Calculated properties

PON (Cc), holes by r2SCAN + spin-orbit coupling => highest power factor over relaxation time (with a coefficient of at least 100 microvolt per K, 300 K) 9.0 ×10¹⁰ W/(m K² s)
Sr2Au3 (R-3m) by DFT (r2SCAN) => states at the Fermi level per eV per atom of its element (Sr 4d) 0.56, states at the Fermi level per eV per atom of its element (Au 5d) 0.050
lithium hexafluoroantimonate(V) (R-3) by DFT (r2SCAN) => rms displacement along one axis at 298 K (Li) 0.137 Å, rms displacement along one axis at 298 K (Sb) 0.098 Å, rms displacement along one axis at 298 K (F) 0.134 Å
AgBi3 (R-3m), (11-23) surface by r2SCAN+rVV10 (remark: perhaps lowered by a distortion) => surface energy 0.56 J/m2
C7H7LaN2O8 (P-1), electrons by HSE06 + spin-orbit coupling (remark: The electrons are so heavy that they may hop rather than move in bands, which the calculation assumes) => Seebeck coefficient at 900 K (doping 1e+18 per cm³) -736 μV/K, Seebeck coefficient at 900 K (doping 1e+19 per cm³) -538 μV/K, Seebeck coefficient at 900 K (doping 1e+20 per cm³) -338 μV/K, Seebeck coefficient at 900 K (doping 1e+21 per cm³) -129 μV/K
CuPd3F9 (Cc) by r2SCAN+U => calculated band gap 0.87 eV
Bi2MnPdO6 (R3) by r2SCAN+U => hole mass (in the ab plane) 2.9 m_e, hole mass (along c) 2.9 m_e
SrPd4Zn2Al (R-3m) by DFT (r2SCAN) => calculated band gap 0.00 eV